Pd9AuIn2 in P4/mmm / r²SCAN / plasma frequency 3.86 eV / rms Fermi velocity 3.43 ×10⁵ m/s / resistivity times mean free path 13.7 ×10⁻¹⁶ Ω m² / lowest plasma frequency 3.67 eV / highest plasma frequency 3.95 eV / resistivity times mean free path along best axis 13.6 ×10⁻¹⁶ Ω m²
uranium iron germanide (U₃Fe₂Ge₇) in Cmmm / r²SCAN / plasma frequency 2.52 eV / rms Fermi velocity 2.76 ×10⁵ m/s / resistivity times mean free path 26.4 ×10⁻¹⁶ Ω m² / lowest plasma frequency 1.55 eV / highest plasma frequency 2.92 eV / resistivity times mean free path along best axis 20.1 ×10⁻¹⁶ Ω m²
yttrium palladium gallium silicide (Y₂Pd₄GaSi₃) in P-4m2 / r²SCAN / plasma frequency 4.87 eV / rms Fermi velocity 5.84 ×10⁵ m/s / resistivity times mean free path 12.8 ×10⁻¹⁶ Ω m² / lowest plasma frequency 3.58 eV / highest plasma frequency 5.40 eV / resistivity times mean free path along best axis 10.4 ×10⁻¹⁶ Ω m²
Mg-Rh-Cu compound Mg₆Rh₂Cu in P-3m1 / r²SCAN / plasma frequency 5.42 eV / rms Fermi velocity 6.23 ×10⁵ m/s / resistivity times mean free path 11.4 ×10⁻¹⁶ Ω m² / lowest plasma frequency 5.08 eV / highest plasma frequency 5.57 eV / resistivity times mean free path along best axis 11.0 ×10⁻¹⁶ Ω m²
ZrTi₂Ni₂Pd₂As₄ in Pm / r²SCAN / plasma frequency 1.01 eV / rms Fermi velocity 2.20 ×10⁵ m/s / resistivity times mean free path 111 ×10⁻¹⁶ Ω m² / lowest plasma frequency 0.81 eV / highest plasma frequency 1.10 eV / resistivity times mean free path along best axis 90.5 ×10⁻¹⁶ Ω m²
Co-Ni-Cu compound CoNiCu in P3m1 / r²SCAN / plasma frequency 5.04 eV / rms Fermi velocity 4.11 ×10⁵ m/s / resistivity times mean free path 8.64 ×10⁻¹⁶ Ω m² / lowest plasma frequency 2.66 eV / highest plasma frequency 5.89 eV / resistivity times mean free path along best axis 6.36 ×10⁻¹⁶ Ω m²
Sr-In-Ga compound Sr₃InGa₃ in C2/m / r²SCAN / plasma frequency 2.17 eV / rms Fermi velocity 3.20 ×10⁵ m/s / resistivity times mean free path 37.3 ×10⁻¹⁶ Ω m² / lowest plasma frequency 1.85 eV / highest plasma frequency 2.57 eV / resistivity times mean free path along best axis 27.0 ×10⁻¹⁶ Ω m²
Ba-Mg-Rh compound BaMg₃Rh₂ in Cmcm / r²SCAN / plasma frequency 2.74 eV / rms Fermi velocity 4.33 ×10⁵ m/s / resistivity times mean free path 30.8 ×10⁻¹⁶ Ω m² / lowest plasma frequency 2.41 eV / highest plasma frequency 3.06 eV / resistivity times mean free path along best axis 25.5 ×10⁻¹⁶ Ω m²
lanthanum tin bismuth telluride (La₄SnBiTe₂) in P2/m / r²SCAN+rVV10 / plasma frequency 3.02 eV / rms Fermi velocity 6.28 ×10⁵ m/s / resistivity times mean free path 34.0 ×10⁻¹⁶ Ω m² / lowest plasma frequency 2.99 eV / highest plasma frequency 3.04 eV / resistivity times mean free path along best axis 33.4 ×10⁻¹⁶ Ω m²
Cu₂ScSb₂O₄Se₂ in I4/mmm / r²SCAN+rVV10 / plasma frequency 2.06 eV / rms Fermi velocity 3.82 ×10⁵ m/s / resistivity times mean free path 45.8 ×10⁻¹⁶ Ω m² / lowest plasma frequency 0.60 eV / highest plasma frequency 2.48 eV / resistivity times mean free path along best axis 31.6 ×10⁻¹⁶ Ω m²
Ag₃ZrBr₂Cl₆ in C2/m / r²SCAN+rVV10 / plasma frequency 1.27 eV / rms Fermi velocity 1.62 ×10⁵ m/s / resistivity times mean free path 52.0 ×10⁻¹⁶ Ω m² / lowest plasma frequency 0.99 eV / highest plasma frequency 1.65 eV / resistivity times mean free path along best axis 32.8 ×10⁻¹⁶ Ω m²
HfTiCSb in P6₃mc / r²SCAN / plasma frequency 4.85 eV / rms Fermi velocity 5.21 ×10⁵ m/s / resistivity times mean free path 11.3 ×10⁻¹⁶ Ω m² / lowest plasma frequency 4.00 eV / highest plasma frequency 5.22 eV / resistivity times mean free path along best axis 9.59 ×10⁻¹⁶ Ω m²
Ca-Mg-In compound CaMg₄In₁₅ in P4/mmm / r²SCAN / plasma frequency 6.87 eV / rms Fermi velocity 10.7 ×10⁵ m/s / resistivity times mean free path 11.8 ×10⁻¹⁶ Ω m² / lowest plasma frequency 6.19 eV / highest plasma frequency 7.19 eV / resistivity times mean free path along best axis 10.8 ×10⁻¹⁶ Ω m²
V-Fe-Ru compound V₃FeRu₂ in Cmmm / r²SCAN / plasma frequency 3.14 eV / rms Fermi velocity 2.53 ×10⁵ m/s / resistivity times mean free path 14.1 ×10⁻¹⁶ Ω m² / lowest plasma frequency 2.95 eV / highest plasma frequency 3.32 eV / resistivity times mean free path along best axis 11.9 ×10⁻¹⁶ Ω m²
Zr-Cu-Ga compound ZrCu₂Ga₃ in Cmmm / r²SCAN / plasma frequency 5.58 eV / rms Fermi velocity 7.55 ×10⁵ m/s / resistivity times mean free path 12.8 ×10⁻¹⁶ Ω m² / lowest plasma frequency 3.87 eV / highest plasma frequency 7.05 eV / resistivity times mean free path along best axis 7.78 ×10⁻¹⁶ Ω m²
Ti-Zn-Ga compound TiZnGa₂ in P4/mmm / r²SCAN / plasma frequency 5.36 eV / rms Fermi velocity 7.86 ×10⁵ m/s / resistivity times mean free path 14.3 ×10⁻¹⁶ Ω m² / lowest plasma frequency 5.26 eV / highest plasma frequency 5.55 eV / resistivity times mean free path along best axis 13.8 ×10⁻¹⁶ Ω m²
Ba-Pt-In compound Ba₅Pt₂In in Immm / r²SCAN / plasma frequency 2.44 eV / rms Fermi velocity 3.29 ×10⁵ m/s / resistivity times mean free path 28.8 ×10⁻¹⁶ Ω m² / lowest plasma frequency 2.23 eV / highest plasma frequency 2.78 eV / resistivity times mean free path along best axis 22.6 ×10⁻¹⁶ Ω m²
Nb-Ni-Rh-Zn compound NbNiRhZn in I-4m2 / r²SCAN / plasma frequency 1.83 eV / rms Fermi velocity 2.41 ×10⁵ m/s / resistivity times mean free path 52.3 ×10⁻¹⁶ Ω m² / lowest plasma frequency 1.39 eV / highest plasma frequency 2.01 eV / resistivity times mean free path along best axis 47.3 ×10⁻¹⁶ Ω m²
palladium aluminum silicide (Pd₇Al₂Si₂) in Imm2 / r²SCAN / plasma frequency 3.80 eV / rms Fermi velocity 6.11 ×10⁵ m/s / resistivity times mean free path 22.5 ×10⁻¹⁶ Ω m² / lowest plasma frequency 3.16 eV / highest plasma frequency 4.44 eV / resistivity times mean free path along best axis 16.0 ×10⁻¹⁶ Ω m²
Ni-Au-Zn compound NiAuZn₆ in P4/mmm / r²SCAN / plasma frequency 7.53 eV / rms Fermi velocity 11.1 ×10⁵ m/s / resistivity times mean free path 9.97 ×10⁻¹⁶ Ω m² / lowest plasma frequency 6.71 eV / highest plasma frequency 7.91 eV / resistivity times mean free path along best axis 9.17 ×10⁻¹⁶ Ω m²
Sc8Ti in I4/mmm / r²SCAN / plasma frequency 2.03 eV / rms Fermi velocity 1.91 ×10⁵ m/s / resistivity times mean free path 24.5 ×10⁻¹⁶ Ω m² / lowest plasma frequency 2.01 eV / highest plasma frequency 2.06 eV / resistivity times mean free path along best axis 23.7 ×10⁻¹⁶ Ω m²
Y3Ni2IrIn3 in P-62m / r²SCAN / plasma frequency 3.67 eV / rms Fermi velocity 3.53 ×10⁵ m/s / resistivity times mean free path 14.7 ×10⁻¹⁶ Ω m² / lowest plasma frequency 3.47 eV / highest plasma frequency 4.05 eV / resistivity times mean free path along best axis 11.0 ×10⁻¹⁶ Ω m²
Ti-Cu-Au compound TiCuAu₂ in Pmmn / r²SCAN / plasma frequency 4.07 eV / rms Fermi velocity 4.05 ×10⁵ m/s / resistivity times mean free path 13.1 ×10⁻¹⁶ Ω m² / lowest plasma frequency 3.41 eV / highest plasma frequency 4.91 eV / resistivity times mean free path along best axis 9.03 ×10⁻¹⁶ Ω m²
Nb-Fe-Ru compound NbFeRu₂ in Fm-3m / r²SCAN / plasma frequency 4.08 eV / rms Fermi velocity 5.90 ×10⁵ m/s / resistivity times mean free path 18.3 ×10⁻¹⁶ Ω m² / spin polarisation of current -21 %
La-Ni-Ga-Sn compound La₂Ni₂Ga₃Sn in Cmmm / r²SCAN / plasma frequency 4.02 eV / rms Fermi velocity 4.71 ×10⁵ m/s / resistivity times mean free path 15.1 ×10⁻¹⁶ Ω m² / lowest plasma frequency 1.63 eV / highest plasma frequency 4.83 eV / resistivity times mean free path along best axis 10.2 ×10⁻¹⁶ Ω m²
ScPd4Al3 in R-3m / r²SCAN / plasma frequency 5.97 eV / rms Fermi velocity 7.44 ×10⁵ m/s / resistivity times mean free path 10.5 ×10⁻¹⁶ Ω m² / lowest plasma frequency 5.74 eV / highest plasma frequency 6.08 eV / resistivity times mean free path along best axis 10.1 ×10⁻¹⁶ Ω m²
Cr3Fe in P2/m / r²SCAN / plasma frequency 1.22 eV / rms Fermi velocity 2.51 ×10⁵ m/s / resistivity times mean free path 114 ×10⁻¹⁶ Ω m² / lowest plasma frequency 1.17 eV / highest plasma frequency 1.27 eV / resistivity times mean free path along best axis 93.3 ×10⁻¹⁶ Ω m²
Ni-Rh-Ga compound NiRh₃Ga₂ in P4/mmm / r²SCAN / plasma frequency 4.21 eV / rms Fermi velocity 4.55 ×10⁵ m/s / resistivity times mean free path 16.6 ×10⁻¹⁶ Ω m² / lowest plasma frequency 3.67 eV / highest plasma frequency 4.45 eV / resistivity times mean free path along best axis 13.9 ×10⁻¹⁶ Ω m²
Rh2PtSn in P4/mmm / r²SCAN / plasma frequency 4.76 eV / rms Fermi velocity 4.27 ×10⁵ m/s / resistivity times mean free path 9.62 ×10⁻¹⁶ Ω m² / lowest plasma frequency 4.56 eV / highest plasma frequency 5.15 eV / resistivity times mean free path along best axis 8.51 ×10⁻¹⁶ Ω m²
La-Cu-Zn compound La₂CuZn₃ in Fmmm / r²SCAN / plasma frequency 3.79 eV / rms Fermi velocity 4.12 ×10⁵ m/s / resistivity times mean free path 15.4 ×10⁻¹⁶ Ω m² / lowest plasma frequency 3.72 eV / highest plasma frequency 3.84 eV / resistivity times mean free path along best axis 15.0 ×10⁻¹⁶ Ω m²
Fe-Co-Rh compound Fe₅Co₆Rh in Cmmm / r²SCAN / plasma frequency 5.08 eV / rms Fermi velocity 4.71 ×10⁵ m/s / resistivity times mean free path 12.3 ×10⁻¹⁶ Ω m² / lowest plasma frequency 4.37 eV / highest plasma frequency 5.70 eV / resistivity times mean free path along best axis 9.82 ×10⁻¹⁶ Ω m²
La-Mg-Ag compound La₈Mg₂Ag in C2/m / r²SCAN / plasma frequency 2.43 eV / rms Fermi velocity 2.60 ×10⁵ m/s / resistivity times mean free path 23.3 ×10⁻¹⁶ Ω m² / lowest plasma frequency 2.21 eV / highest plasma frequency 2.65 eV / resistivity times mean free path along best axis 19.3 ×10⁻¹⁶ Ω m²